Computed values

DFT (r2SCAN) run on VTi2Te4 (Cm, No. 8) finished: volume = 25 Å3/atom
DFT (PBEsol) run on ThCaF6 (Fm-3m, No. 225) finished: volume = 22 Å3/atom